Simulation summary

DFT-r2SCAN gives La3SnO6 [R-3] a volume of 17.5 Å³ per atom.

r2SCAN+rVV10 predicts that the Ta2C(0001)–Ag(001) interface has a work of separation of 3.23 J/m², a work of adhesion (at most twice the metal's surface energy) of 2.59 J/m², a contact angle of 0 degrees and a spacing of 2.32 Å.